Calculated properties

Calculations on bracewellite (chromium oxide hydroxide) with DFT (r2SCAN) yield a magnetic moment of 0.00 μB per formula unit. With hybrid DFT (HSE06), we obtain for EuNiCu2 (space group R3m, #160) (remark: another spin order may be lower) a total spin moment of 7.09 μB per formula unit.